formula	symmetry	functional	pressure shift rate of the highest-frequency vibrational mode [cm-1/GPa]	Grueneisen coefficient of the highest-lying vibrational mode	lowest mode Grüneisen parameter γ_i, excluding modes below 50 cm-1	incompressibility [GPa]	observed
beta-TaLi₃O₄	-	r2SCAN	4.3	0.54	0.49	101	-
GdGaO3	Pnma	r2SCAN	6.1	1.76	0.42	196	-
Ba₂ZnBi₂ intermetallic	Ibam, No. 72	r²SCAN+rVV10	5.7	1.20	0.2	33	-
MgZn3O4	Cm	r2SCAN	5.2	1.34	-1.1	143	-
cubic Zr₂C	Fd3̄m, No. 227	r2SCAN	4.9	1.08	0.6	133	-
α-Bi₂O₅Se	-	r²SCAN+rVV10	3.7	0.22	-1.4	50	-
antifluorite Mg₂Ge	Fm3̄m, No. 225	r2SCAN	6.1	1.30	1.3	56	bulk modulus = 54.6 GPa (Voigt average from measured stiffnesses)